DFT results

At the PBEsol+DMFT level, Fe4NbTa (No. 164) shows a largest lasting moment of a d shell in the paramagnet of 0.761 μB, a largest instantaneous moment of a d shell of 1.985 μB and a mass enhancement of the quasiparticles of 1.849.
At the PBEsol+DMFT level, NbO8Ti2V (No. 10) (+0.5% equibiaxial strain in (001)) shows a largest lasting moment of a d shell in the paramagnet of 1.911 μB and a largest instantaneous moment of a d shell of 2.151 μB.
According to PBEsol+DMFT, Mg4Rh2PtAu (R-3m) has a largest lasting moment of a d shell in the paramagnet of 0.017 μB, a largest instantaneous moment of a d shell of 0.958 μB and a mass enhancement of the quasiparticles of 1.040.
At the PBEsol+DMFT level, Ga3InSb5Ti (No. 160) shows a largest lasting moment of a d shell in the paramagnet of 0.899 μB, a largest instantaneous moment of a d shell of 1.741 μB and a mass enhancement of the quasiparticles of 1.710.
At the PBEsol+DMFT level, CrFe2Ru (No. 139) shows a largest lasting moment of a d shell in the paramagnet of 0.654 μB, a largest instantaneous moment of a d shell of 2.058 μB and a mass enhancement of the quasiparticles of 1.734.
At the PBEsol+DMFT level, TiSi (P4/mmm) shows a largest lasting moment of a d shell in the paramagnet of 0.101 μB, a largest instantaneous moment of a d shell of 1.614 μB and a mass enhancement of the quasiparticles of 1.133.
According to PBEsol+DMFT, Ta15Ru (Pm-3m) has a largest lasting moment of a d shell in the paramagnet of 0.040 μB, a largest instantaneous moment of a d shell of 1.525 μB and a mass enhancement of the quasiparticles of 1.005.
According to PBEsol+DMFT, CoNiPd (Imm2) has a largest lasting moment of a d shell in the paramagnet of 1.680 μB and a largest instantaneous moment of a d shell of 1.903 μB.
At the PBEsol+DMFT level, CrMnO6Ti (No. 149) (sheared by +1.2% between the [0001] and [1-100] axes) (remark: not the ground state) shows a largest lasting moment of a d shell in the paramagnet of 2.864 μB and a largest instantaneous moment of a d shell of 3.079 μB.
At the PBEsol+DMFT level, KNaLiVS4 (I-4) shows a largest lasting moment of a d shell in the paramagnet of 0.075 μB and a largest instantaneous moment of a d shell of 1.685 μB.
At the PBEsol+DMFT level, Co5Si (No. 65) shows a largest lasting moment of a d shell in the paramagnet of 0.487 μB, a largest instantaneous moment of a d shell of 1.513 μB and a mass enhancement of the quasiparticles of 1.782.
According to PBEsol+DMFT, Co2Cr2GaIr2Si (No. 115) has a largest lasting moment of a d shell in the paramagnet of 3.096 μB and a largest instantaneous moment of a d shell of 3.409 μB.
At the PBEsol+DMFT level, VW3 (Immm) shows a largest lasting moment of a d shell in the paramagnet of 0.107 μB, a largest instantaneous moment of a d shell of 1.784 μB and a mass enhancement of the quasiparticles of 1.072.
According to PBEsol+DMFT, Ge2MoZr2 (No. 127) has a largest lasting moment of a d shell in the paramagnet of 0.090 μB, a largest instantaneous moment of a d shell of 1.745 μB and a mass enhancement of the quasiparticles of 1.068.
At the PBEsol+DMFT level, BFe3 (No. 62) shows a largest lasting moment of a d shell in the paramagnet of 1.250 μB, a largest instantaneous moment of a d shell of 2.103 μB and a mass enhancement of the quasiparticles of 2.364.
According to PBEsol+DMFT, Nb2S5Se3V2 (No. 6) has a largest lasting moment of a d shell in the paramagnet of 0.794 μB, a largest instantaneous moment of a d shell of 1.950 μB and a mass enhancement of the quasiparticles of 1.533.
According to PBEsol+DMFT, TiNiCo5 (P4/mmm) has a largest lasting moment of a d shell in the paramagnet of 0.868 μB, a largest instantaneous moment of a d shell of 1.629 μB and a mass enhancement of the quasiparticles of 2.358.
At the PBEsol+DMFT level, Cr2N5Nb2Ta (No. 44) shows a largest lasting moment of a d shell in the paramagnet of 2.605 μB and a largest instantaneous moment of a d shell of 2.952 μB.
According to PBEsol+DMFT, AlCrPt6 (No. 123) (with the lattice vectors of CrPt6In) has a largest lasting moment of a d shell in the paramagnet of 3.598 μB and a largest instantaneous moment of a d shell of 3.830 μB.
According to PBEsol+DMFT, Mg2ZrFeRh4 (P4/mmm) has a largest lasting moment of a d shell in the paramagnet of 2.977 μB and a largest instantaneous moment of a d shell of 3.099 μB.
According to PBEsol+DMFT, FePd9Ag2 (P4/mmm) has a largest lasting moment of a d shell in the paramagnet of 3.141 μB and a largest instantaneous moment of a d shell of 3.237 μB.
At the PBEsol+DMFT level, Ga2Mn2Y (No. 139) (remark: not the ground state) shows a largest lasting moment of a d shell in the paramagnet of 2.764 μB and a largest instantaneous moment of a d shell of 3.151 μB.
According to PBEsol+DMFT, Al5CoMn4 (No. 123) has a largest lasting moment of a d shell in the paramagnet of 2.563 μB and a largest instantaneous moment of a d shell of 2.967 μB.
According to PBEsol+DMFT, Co3MnPd (No. 44) has a largest lasting moment of a d shell in the paramagnet of 1.822 μB, a largest instantaneous moment of a d shell of 2.676 μB and a mass enhancement of the quasiparticles of 2.448.
According to PBEsol+DMFT, Os substituting for Fe (site 1 of 5) in Fe11Si (C2/m) (1 in 33) has a largest lasting moment of a d shell in the paramagnet of 2.193 μB and a largest instantaneous moment of a d shell of 2.542 μB.
According to PBEsol+DMFT, the AuC2Cr4Ga (11-20) surface (No. 187) (film thickness 5.7 Å) has a largest lasting moment of a d shell in the paramagnet of 2.594 μB and a largest instantaneous moment of a d shell of 3.080 μB.
According to PBEsol+DMFT, D019 Co3W (-3% equibiaxial strain in (0001)) has a largest lasting moment of a d shell in the paramagnet of 0.209 μB, a largest instantaneous moment of a d shell of 1.442 μB and a mass enhancement of the quasiparticles of 1.482.
According to PBEsol+DMFT, MgFeNi2C (P4/mmm) has a largest lasting moment of a d shell in the paramagnet of 0.789 μB, a largest instantaneous moment of a d shell of 1.836 μB and a mass enhancement of the quasiparticles of 1.939.
At the PBEsol+DMFT level, C3HfNbTa2 (No. 160) shows a largest lasting moment of a d shell in the paramagnet of 0.061 μB, a largest instantaneous moment of a d shell of 1.678 μB and a mass enhancement of the quasiparticles of 1.022.
According to PBEsol+DMFT, NO2TiY (No. 24) has a largest lasting moment of a d shell in the paramagnet of 0.039 μB and a largest instantaneous moment of a d shell of 1.258 μB.
According to PBEsol+DMFT, a neutral nickel vacancy (V_Ni) in AsCaNi2Si (No. 107) (supercell of 25 atoms) has a largest lasting moment of a d shell in the paramagnet of 0.076 μB and a largest instantaneous moment of a d shell of 0.967 μB.
At the PBEsol+DMFT level, AlNi7 (No. 139) shows a largest lasting moment of a d shell in the paramagnet of 0.280 μB, a largest instantaneous moment of a d shell of 1.041 μB and a mass enhancement of the quasiparticles of 1.965.